| Crystal | Symmetry | Method | Result |
|---|---|---|---|
| C4H2N2NiO5S | P21 | r2SCAN+rVV10 | 3d orbital population per Ni atom (occupied states) 8.2; occupied Ni 3d band centre relative to the VBM -1.32 eV; 2p orbital population per C atom (occupied states) 2.2; occupied C 2p band centre relative to the VBM -6.59 eV; 2p orbital population per O atom (occupied states) 4.8; occupied O 2p band centre relative to the VBM -3.82 eV |
| BaCaBe$_{2}$(BO$_{3}$)$_{2}$F$_{2}$ | #165 | r²SCAN | 5p orbital population per Ba atom (occupied states) 5.9; occupied Ba 5p band centre relative to the VBM -10.00 eV; 2p orbital population per B atom (occupied states) 1.1; occupied B 2p band centre relative to the VBM -3.96 eV; 2p orbital population per O atom (occupied states) 5.0; occupied O 2p band centre relative to the VBM -2.27 eV |
| ScCrO$_{2}$Br$_{2}$ | #25 | r2SCAN+U+rVV10 | 3d orbital population per Sc atom (occupied states) 1.3; occupied Sc 3d band centre relative to the VBM -3.52 eV; 3d orbital population per Cr atom (occupied states) 4.2; occupied Cr 3d band centre relative to the VBM -2.64 eV; 2p orbital population per O atom (occupied states) 5.0; occupied O 2p band centre relative to the VBM -3.85 eV |
| Gd2Zr2O5Se2 | I4/mmm | r²SCAN | 5d orbital population per Gd atom (occupied states) 1.5; occupied Gd 5d band centre relative to the VBM -3.25 eV; 4f orbital population per Gd atom (occupied states) 7.1; occupied Gd 4f band centre relative to the VBM -4.59 eV; 4d orbital population per Zr atom (occupied states) 1.8; occupied Zr 4d band centre relative to the VBM -5.10 eV |
| Ba$_{2}$AuIn$_{7}$ | #115 | r²SCAN | 5p orbital population per Ba atom (occupied states) 6.0; normalized first moment of the occupied Ba 5p projected density of states about E$_{F}$ -14.09 eV; 5d orbital population per Au atom (occupied states) 9.7; normalized first moment of the occupied Au 5d projected density of states about E$_{F}$ -4.33 eV; 5s orbital population per In atom (occupied states) 1.2; normalized first moment of the occupied In 5s projected density of states about E$_{F}$ -5.71 eV |
| C$_{12}$H$_{6}$MnN$_{2}$O$_{4}$ | #15 | r2SCAN+rVV10 | 3d orbital population per Mn atom (occupied states) 5.2; occupied Mn 3d band centre relative to the VBM -1.64 eV; 2p orbital population per C atom (occupied states) 2.4; occupied C 2p band centre relative to the VBM -6.15 eV; 2p orbital population per O atom (occupied states) 4.7; occupied O 2p band centre relative to the VBM -4.51 eV |
| Pt3Bi4 | C2/m | r2SCAN+rVV10 | 5d orbital population per Pt atom (occupied states) 9.1; normalized first moment of the occupied Pt 5d projected density of states about E$_{F}$ -3.49 eV; 6s orbital population per Bi atom (occupied states) 1.9; normalized first moment of the occupied Bi 6s projected density of states about E$_{F}$ -11.13 eV; 6p orbital population per Bi atom (occupied states) 3.1; normalized first moment of the occupied Bi 6p projected density of states about E$_{F}$ -3.48 eV |
| VCu$_{3}$Au$_{12}$ | #123 | r²SCAN | 3d orbital population per V atom (occupied states) 3.8; normalized first moment of the occupied V 3d projected density of states about E$_{F}$ -1.38 eV; 3d orbital population per Cu atom (occupied states) 9.8; normalized first moment of the occupied Cu 3d projected density of states about E$_{F}$ -2.28 eV; 5d orbital population per Au atom (occupied states) 9.7; normalized first moment of the occupied Au 5d projected density of states about E$_{F}$ -4.64 eV |
| AgMnPO$_{4}$ | #2 | r2SCAN+U | 4d orbital population per Ag atom (occupied states) 9.9; occupied Ag 4d band centre relative to the VBM -1.98 eV; 3d orbital population per Mn atom (occupied states) 5.2; occupied Mn 3d band centre relative to the VBM -2.37 eV; 3p orbital population per P atom (occupied states) 1.1; occupied P 3p band centre relative to the VBM -6.39 eV |
| HfVAl6 | P4/mmm | r²SCAN | 5d orbital population per Hf atom (occupied states) 3.6; normalized first moment of the occupied Hf 5d projected density of states about E$_{F}$ -2.19 eV; 3d orbital population per V atom (occupied states) 4.1; normalized first moment of the occupied V 3d projected density of states about E$_{F}$ -1.43 eV; 3p orbital population per Al atom (occupied states) 2.1; normalized first moment of the occupied Al 3p projected density of states about E$_{F}$ -3.75 eV |
| Hf$_{2}$ZrGa | #123 | r²SCAN | 4p orbital population per Ga atom (occupied states) 2.5; normalized first moment of the occupied Ga 4p projected density of states about E$_{F}$ -2.62 eV |
| CoTi$_{4}$Se$_{8}$ | #12 | r²SCAN | 3d orbital population per Co atom (occupied states) 7.7; normalized first moment of the occupied Co 3d projected density of states about E$_{F}$ -2.11 eV; 3d orbital population per Ti atom (occupied states) 2.7; normalized first moment of the occupied Ti 3d projected density of states about E$_{F}$ -3.06 eV; 4p orbital population per Se atom (occupied states) 4.5; normalized first moment of the occupied Se 4p projected density of states about E$_{F}$ -3.54 eV |
| LaRh2GaP | P4/nmm | r²SCAN | 5d orbital population per La atom (occupied states) 2.1; normalized first moment of the occupied La 5d projected density of states about E$_{F}$ -2.94 eV; 4f orbital population per La atom (occupied states) 0.2; normalized first moment of the occupied La 4f projected density of states about E$_{F}$ -2.08 eV; 4d orbital population per Rh atom (occupied states) 8.3; normalized first moment of the occupied Rh 4d projected density of states about E$_{F}$ -2.96 eV |
| Cu5ZnP | P4/mmm | r²SCAN | 3d orbital population per Cu atom (occupied states) 9.7; normalized first moment of the occupied Cu 3d projected density of states about E$_{F}$ -3.37 eV; 3d orbital population per Zn atom (occupied states) 10; normalized first moment of the occupied Zn 3d projected density of states about E$_{F}$ -7.61 eV; 3p orbital population per P atom (occupied states) 4.3; normalized first moment of the occupied P 3p projected density of states about E$_{F}$ -4.90 eV |
| Tl$_{3}$InF$_{6}$ | #225 | r²SCAN | 5p orbital population per In atom (occupied states) 0.6; occupied In 5p band centre relative to the VBM -4.49 eV; 2p orbital population per F atom (occupied states) 5.6; occupied F 2p band centre relative to the VBM -3.26 eV |
| NdIrGe$_{2}$ | #71 | r²SCAN | 4p orbital population per Ge atom (occupied states) 2.7; normalized first moment of the occupied Ge 4p projected density of states about E$_{F}$ -3.18 eV |